At the DFT (r2SCAN) level, trigonal TaV2Pd9 [P-3m1] shows a density of states within about 0.4 eV of the Fermi level of 0.487 states/eV per atom, a spin polarisation near the Fermi level of 68.98 %, a highest zone-centre vibration of the computed cell of 231.5 cm⁻¹ and a largest spin moment on one atom of 1.966 μB.
According to DFT (LDA), Ba2ZnIn [Fm-3m] has a density of states within about 0.2 eV of the Fermi level of 0.665 states/eV per atom and a mean Fermi velocity of 5.405 10⁵ m/s.
At the DFT (r2SCAN) level, tetragonal Ni4Rh3Zn [I4/mmm] shows a field gradient Vzz (Ni) of 2.39 ×10²¹ V/m², a field gradient's asymmetry (Ni) of 0.82, a quadrupole coupling size (Ni) of 9.35 MHz, a highest NQR line (Ni) of 5.17 MHz, a field gradient Vzz (Zn) of 3.10 ×10²¹ V/m² and a field gradient's asymmetry (Zn) of 0.00.
At the r2SCAN with HSE06 band edges level, a selenium vacancy (V(Se)) in tetragonal CuMg2AlSe4 [I-42m] (at the defect's most favorable μ limit) shows a formation energy with Fermi level at valence band top (charge +2) of 1.09 eV, a formation energy with Fermi level at valence band top (charge +1) of 2.27 eV, a formation energy with Fermi level at valence band top (charge 0) of 3.13 eV, a formation energy with Fermi level at valence band top (charge -1) of 5.47 eV and a formation energy with Fermi level at valence band top (charge -2) of 8.48 eV.
According to r2SCAN with HSE06 band edges, selenium-site chlorine (Cl(Se)) in hexagonal LaSeF (lanthanum fluoride selenide) [P63/mmc] (remark: further charges may be stable) has a transition level above valence band (+1/0) of 2.61 eV and a transition level below conduction band (+1/0) of 0.02 eV.
According to DFT (r2SCAN), Fe5In3Ge2 [Cmcm] has a formation energy of 0.05 eV/atom.
At the DFT (r2SCAN) level, tetragonal HfPd12Sn3 [P4/mmm] shows a plasma frequency of 2.44 eV, a rms Fermi velocity of 4.34 ×10⁵ m/s, a resistivity times mean free path of 37.5 ×10⁻¹⁶ Ω m², a lowest plasma frequency of 2.13 eV, a highest plasma frequency of 2.58 eV and a resistivity times mean free path along best axis of 34.1 ×10⁻¹⁶ Ω m².
At the DFT (r2SCAN) level, HfSi on an O-terminated diamond(111) substrate shows an interface energy of -4.64 J/m².